{"compound": "Pt4SeS7", "space_group": "P3m1, no. 156", "system": "sheet, 1 ML", "method": "PBE+D3(BJ)", "cleavage energy [J/m^2]": 0.58}
{"compound": "hcp Re", "space_group": "P63/mmc", "method": "PBE+rVV10L", "wavenumber of the lowest-lying optical phonon at the Brillouin zone centre (negative if imaginary) [1/cm]": 76.09}
{"compound": "platinum vanadium oxide (PtVO4)", "space_group": "I41md, no. 109", "method": "PBE+U", "ρ_calc [g/cm³]": 8.06}
{"compound": "HgCd2Te2I2", "space_group": "I212121, no. 24", "system": "temperature: 300", "method": "Boltzmann equation in PET-MAD, on a structure that the potential relaxed and DFT didn't", "directionally averaged lattice contribution to the thermal conductivity at 300 K (MLFF + BTE) [W/(m K)]": 0.31, "lattice thermal conductivity along the most conductive direction at 300 K from the Boltzmann transport equation with a machine-learned potential [W/(m K)]": 0.35, "lowest directional lattice thermal conductivity at 300 K from the Boltzmann transport equation with a machine-learning interatomic potential [W/(m K)]": 0.29, "ratio of maximum to minimum directional lattice thermal conductivity at 300 K from the Boltzmann transport equation with a machine learning interatomic potential": 1.19, "directionally averaged lattice thermal conductivity κ_L of the isotopically pure crystal at 300 K from the phonon BTE with an ML potential [W/(m K)]": 0.31, "MLIP-predicted mean relative line width of the phonon modes at 300 K from the Peierls-Boltzmann equation [%]": 5.6}
{"compound": "cubic NbC", "method": "PBE", "remark": "without LO-TO splitting", "ω_max(Γ) [1/cm]": 519, "measured": "zone-centre TO phonon 17 THz (zone-centre optical mode, TO and LO not distinguished)"}
{"compound": "PtPdGeSi", "space_group": "Pmn21", "system": "(100) surface, 3.6 Å film", "method": "PBEsol", "electron work function [eV]": 4.86}
{"compound": "zinc-blende ZnSe", "space_group": "F-43m, no. 216", "system": "biaxial ε_∥ = -2%, (001) plane", "method": "MACE-MPA-0 (machine-learned potential)", "strain energy [meV/atom]": 4.270, "direction-averaged in-plane stress σ_ip (positive for tension) [GPa]": -1.461}
{"compound": "NiMnVO5", "space_group": "C2/c", "method": "r2SCAN+U", "maximum local magnetic moment [Bohr magnetons]": 3.38, "magnetization [T]": 0.25, "energy of the lowest non-ferromagnetic order relative to the ferromagnetic state [meV per magnetic atom]": -7.7}
{"compound": "barium scandium actinium oxide (Ba2Sc4Ac2O11)", "space_group": "Pmmm, no. 47", "method": "PBE", "signed distance to the hull of all other phases (positive above) [meV/atom]": 0}
{"compound": "rock-salt SrSe", "system": "+1.5% strain along [001], no Poisson relaxation", "method": "PBEsol", "theoretical E_g^dir [eV]": 2.635, "measured": "unstrained SrSe (NaCl structure, Fm-3m): smallest direct gap 4.47 eV (2 K, at X)"}
{"compound": "chalcopyrite AgAlTe2", "method": "PBEsol", "stiffness matrix element C33 [GPa]": 62.71, "stiffness matrix element C44 [GPa]": 23.80, "Poisson's ratio (Hill)": 0.343, "polycrystalline longitudinal sound velocity [km s⁻¹]": 3.687, "isotropic aggregate V_S [km s⁻¹]": 1.803, "θ_D^el [K]": 194.2}
{"compound": "C15 SrPd2", "method": "r²SCAN", "ρ_calc [g/cm³]": 8.23, "signed distance to the hull of all other phases (positive above) [meV/atom]": -63, "atomization energy per atom [eV per atom]": 3.99, "DOS(E_F) [per eV per atom]": 0.32, "measured": "density 8.474 g/cm³ (Cu2Mg type (C15))"}
{"compound": "KSn2SbTe4", "space_group": "R-3m, no. 166", "method": "r2SCAN+rVV10", "static dielectric constant κ": 116.4}
{"compound": "lithium iron oxide (Li4Fe3O7)", "space_group": "C2, no. 5", "method": "r2SCAN+U", "theoretical band gap [eV]": 0.83}
{"compound": "zinc-blende MgSe", "space_group": "F-43m", "method": "r²SCAN", "ρ_calc [g/cm³]": 3.26, "signed distance to the hull of all other phases (positive above) [meV/atom]": 5, "atomization energy per atom [eV per atom]": 3.59, "measured": "MgSe (phase not stated): density 4.21 g/cm³, cohesive energy 662 kJ/mol (heats of formation)"}
{"compound": "CsCl-type CsBr", "space_group": "Pm-3m", "system": "at 4 GPa", "method": "PET-OMAD-S (machine-learned potential)", "atomic volume [Å³/atom]": 32.2}
{"compound": "lithium magnesium fluoride (LiMgF3)", "space_group": "P-1, no. 2", "method": "r²SCAN", "ρ_calc [g/cm³]": 2.95, "atomization energy per atom [eV per atom]": 4.72}
{"compound": "Li2Mg3As2Te", "space_group": "P4/mmm, no. 123", "method": "PET-OMAD-S (machine-learned potential)", "wavenumber of the lowest-lying optical phonon at the Brillouin zone centre (negative if imaginary) [1/cm]": -99.17}
{"compound": "Mn2CrCl6", "space_group": "C2/m", "method": "r2SCAN+U", "ρ_calc [g/cm³]": 2.87, "signed distance to the hull of all other phases (positive above) [meV/atom]": 12}
{"compound": "antifluorite Li2Se", "space_group": "Fm-3m", "method": "PBEsol", "a-axis length [Å]": 5.978, "ρ_calc [g/cm³]": 2.888, "mean NN distance [Å]": 2.588, "smallest first-neighbour distance of lithium [Å]": 2.588, "longest Li bond length in the first coordination shell [Å]": 2.588, "measured": "a = 6.005 Å (antifluorite), density 2.83 g/cm³ (fluorite, X-ray)"}
{"compound": "Hg2B2O5", "space_group": "P-1, no. 2", "method": "r²SCAN", "net magnetization [μB per atom]": 0.00}
{"compound": "NiPtAg2Au4 intermetallic", "space_group": "P4/mmm, no. 123", "method": "PBEsol", "average DOS within approximately ±0.4 eV of the Fermi level [states/eV per atom]": 0.508}
{"compound": "yttrium thorium tungsten nitride (YThW2N6)", "space_group": "Imm2, no. 44", "method": "PBE", "atomic volume [Å³/atom]": 12.3}
{"compound": "Cs2BeTeS", "space_group": "Ima2", "method": "HSEsol", "theoretical band gap [eV]": 3.23}